Computed values

| Compound | Symmetry | Method | Result |
|---|---|---|---|
| Y4GeTe4 | C2/m | r2SCAN+rVV10 | volume of the unit cell 562.0 Å³; number of atoms in the cell 18; volume per atom 31.22 Å³ |
| In4PAs3 | Cm | SevenNet-0 (machine-learned potential) | cell volume 458.7 Å³; number of atoms in the cell 16 |
| In4AsSb3 | P-43m | PET-OMat-S (machine-learned potential) | unit cell volume 278.0 Å³; number of atoms in the cell 8 |
| α-quartz SiO2 | P3221 | r2SCAN meta-GGA | unit cell volume 114.1 Å³; number of formula units Z 3 |